[HSE06+D3] CuC4N3 [Ima2]: density = 2.169 g/cm³, mean distance to the nearest neighbour = 1.281 Å, lattice constant a = 7.749 Å, lattice constant b = 10.73 Å, lattice constant c = 5.659 Å, mean distance from Cu to its 3 nearest neighbours = 1.912 Å
[r2SCAN+U+rVV10] CrUI6 [C2/m]: effective density of valence states at 300 K = 5.1e+19 per cm³, distance to the next valence band of its spin = 0.35 eV, distance to the valence top of the other spin = 0.99 eV
[r2SCAN+U] CrMoF6 [R-3] (remark: without LO-TO splitting): highest zone-center phonon = 629 cm-1
[r2SCAN+rVV10 with HSE06 band edges] La3Cu3Bi4 [I-43d], tin replacing bismuth (Sn_Bi), under the most favorable growth conditions for the defect: formation energy with Fermi level at valence band top (charge 0) = 0.62 eV, formation energy with Fermi level at valence band top (charge -1) = 0.72 eV